Simulation summary

## niobium molybdenum telluride NbMoTe₄ in No. 6
r2SCAN+rVV10 results
magnetic moment: 0.00 μB per formula unit